Simulation summary

With r²SCAN, we obtain for WMo3 (Fm-3m) an elastic constant (C11) of 518 GPa, an elastic constant (C12) of 169 GPa and an elastic constant (C44) of 117 GPa. With r²SCAN, we obtain for Zr2Mo2C3 (C2/m) a resistivity rise at 300 K of 0.43 % per K, a resistivity at 77 K of 3.3 μΩ cm, a resistivity of 8nm wire along best of three axes at 300 K of 49 μΩ cm, a current weighted mean free path at 300 K of 5.2 nm, a Drude lifetime at 300 K of 9.6 fs and an electronic thermal conductivity by Wiedemann Franz at 300 K of 23 W/(m K). With r²SCAN+U, we obtain for Mn3O2F4 (P21/c) a plasma frequency of 0.56 eV, a rms Fermi velocity of 1.69 ×10⁵ m/s, a resistivity times mean free path of 286 ×10⁻¹⁶ Ω m², a lowest plasma frequency of 0.35 eV, a highest plasma frequency of 0.82 eV and a resistivity times mean free path along best axis of 134 ×10⁻¹⁶ Ω m². Calculations on NaCdF3 (R3c) with PET-MAD-S 1.6 (machine-learned potential) yield an elastic constant C44 of 25.50 GPa, a Poisson's ratio (Hill average) of 0.335, a longitudinal speed of sound in a polycrystal of 4.313 km/s, a transverse speed of sound in a polycrystal of 2.147 km/s and an elastic Debye temperature of 296.4 K. Calculations on Be2SnSiP4 (I-4) with r²SCAN yield a hole mass (in the ab plane) of 0.33 m_e and a hole mass (along c) of 0.40 m_e. With r²SCAN+rVV10, we obtain for monoclinic ZrTe2Br2 (C2/m, no. 12) a hole density of states mass of 2.8 m_e, an effective density of valence states at 300 K of 1.2e+20 per cm³ and a distance to the next valence band of 0.59 eV. With r²SCAN, we obtain for monoclinic indium(III) oxide (C2/m, no. 12) a mean electron mass of 0.16 m_e. Experiment gives In2O3 (Ia-3) an electron mass of 0.3 m_e (density-of-states). With HSE06+SOC, we obtain for hole transport in wurtzite-kesterite Ag2ZnSiS4 a Seebeck coefficient at 600 K (doping 1e+18 per cm³) of 679 μV/K, a Seebeck coefficient at 600 K (doping 1e+19 per cm³) of 482 μV/K, a Seebeck coefficient at 600 K (doping 1e+20 per cm³) of 297 μV/K and a Seebeck coefficient at 600 K (doping 1e+21 per cm³) of 156 μV/K. With r²SCAN+D3(BJ), we obtain for N substituting for O (site 2 of 2) in LiC2HO2 (P-1) (1 in 16) (remark: doubtful: the cell isn't fully relaxed) a substitution energy of 4.30 eV. With r²SCAN, we obtain for hexagonal EuHg3 (P63/mmc, no. 194) a log moment slope with log volume of 0.01 and a hydrostatic bulk modulus of 41.6 GPa. With r²SCAN+rVV10, we obtain for monoclinic C7H7BrO (P21, no. 4) a hole mass (along b) of 1.1 m_e and a hole mass (normal to the bc plane) of 10 m_e. Calculations on the 2D heterostructure In2Se3-tet/PtSe2 with HSE06 with r²SCAN's spin-orbit shift yield a calculated lower sheet's gap of 1.74 eV and a calculated upper sheet's gap of 1.50 eV. Calculations on beta-ditantalum hydride with r²SCAN yield an energy of formation of -0.19 eV/atom. In experiments on Ta2H (phase not stated), the formation enthalpy is -0.113 eV/atom (single crystal, 298 K). Calculations on LaPdSbH (P3m1) with r²SCAN yield a mean Bader basin volume (La) of 21.9 Å³, a mean Bader basin volume (Pd) of 20.7 Å³, a mean Bader basin volume (Sb) of 29.1 Å³ and a mean Bader basin volume (H) of 6.3 Å³. Calculations on rhombohedral Ti2Ru3As2 (R3m, no. 160) with HSE06+SOC yield a undoped Seebeck coefficient with scattering by density of states (600 K) of 275 μV/K and a undoped Seebeck coefficient with scattering by density of states (900 K) of 274 μV/K. Calculations on tetragonal InPdAu6 (I4/mmm, no. 139) with GGA-PBEsol (remark: without LO-TO splitting) yield a top optical phonon of 158 cm-1. With r²SCAN shifted to the HSE06 gap, we obtain for monoclinic Ca2CePuN4 (P2/m, no. 10) a refractive index at long wavelengths of 2.93, an electronic permittivity of 8.57, a refractive index at 589 nm of 3.53, a birefringence at long wavelengths of 0.500, a birefringence at 589 nm of 1.546 and an onset of direct absorption at 1 per μm of 1.46 eV. With r²SCAN+SOC, we obtain for tetragonal Ta4W2TiAl (P4/mmm, no. 123) (1/1 superlattice) a density of states within about 0.4 eV of the Fermi level of 0.848 states/eV per atom. With GGA-PBEsol, we obtain for triclinic ZrSn7O16 (P1, no. 1) (remark: doubtful: the cell isn't fully relaxed) an energy of formation of -1.86 eV/atom. Calculations on tetragonal YCuNiGe2 (I-4m2, no. 119) with HSE yield a calculated band gap of 0.00 eV. With r²SCAN, we obtain for a neutral vacancy on the La sublattice in tetragonal lanthanum copper oxytelluride (P4/nmm, no. 129) (La-rich chemical potentials) a unrelaxed formation energy of 9.12 eV. Calculations on monoclinic K2Hg2TeO6 (C2/m, no. 12) with r²SCAN yield an electrons per atom (filled shells, Te 5p) of 1.3, a band centre from the valence band top (filled shells, Te 5p) of -5.28 eV, an electrons per atom (filled shells, O 2p) of 5.1 and a band centre from the valence band top (filled shells, O 2p) of -2.64 eV. With r²SCAN+D3(BJ), we obtain for a (11-20)-oriented surface of hexagonal SrZnSi (P63/mmc, no. 194) (8.5 Å thick film) a surface energy of 1.19 J/m2. Calculations on orthorhombic PuSeBr (Pmmn, no. 59) with r²SCAN+rVV10 yield an electron mass within layers of 4.6 m_e, an electron density of states mass of 11 m_e, an effective density of conduction states at 300 K of 8.8e+20 per cm³, a distance to the next conduction band of its spin of 0.00 eV, a hole mass of 28 m_e and a hole mass within layers of 19 m_e. With r²SCAN, we obtain for tetragonal Y5RhIr4 (P4/mmm, no. 123) a nearest neighbours (Y–Ir) of 2.94 Å and a nearest neighbours (Y–Rh) of 2.96 Å. Calculations on hole transport in monoclinic TeSe5 (C2, no. 5) with HSE06+SOC yield a Seebeck coefficient at 600 K (doping 1e+18 per cm³) of 670 μV/K, a Seebeck coefficient at 600 K (doping 1e+19 per cm³) of 472 μV/K, a Seebeck coefficient at 600 K (doping 1e+20 per cm³) of 276 μV/K and a Seebeck coefficient at 600 K (doping 1e+21 per cm³) of 89 μV/K. With r²SCAN+rVV10, we obtain for Zr2TeSe3 (Cc) an electron mass (along b) of 0.32 m_e, an electron mass (at 7° from c) of 0.43 m_e and an electron mass (at 7° from the normal to the bc plane) of 0.91 m_e. Calculations on monoclinic MoRe16OsAs42 (Cm, no. 8) with rev-vdW-DF2 yield a density of 10.34 g/cm³, an energy above competing phases of 8 meV/atom and a states at Fermi level of 0.44 per eV per atom. With r²SCAN+rVV10, we obtain for orthorhombic CsAgHgS2 (Cmme, no. 67) a mean Bader charge (Cs) of 0.82 e, a mean Bader charge (Ag) of 0.27 e, a mean Bader charge (Hg) of 0.50 e and a mean Bader charge (S) of -0.80 e. With r²SCAN+rVV10, we obtain for rhombohedral La3YTe6 (R-3, no. 148) a volume of 37.0 Å³/atom. Calculations on rhombohedral HgCdSTe (R3m, no. 160) with GGA-PBEsol yield a lowest optical phonon at the zone centre (negative if imaginary) of 23.43 cm⁻¹, a mean lattice thermal conductivity at 300 K of 1.335 W/(m K), a lattice thermal conductivity across the c axis at 300 K of 1.393 W/(m K) and a mean lattice thermal conductivity at 300 K with a single isotope of each element of 1.342 W/(m K). With r²SCAN, we obtain for rhombohedral Sr3CaSi8 (R32, no. 155) an electrons per atom (filled shells, Si 3p) of 3.3 and a band centre from the Fermi level (filled shells, Si 3p) of -3.65 eV.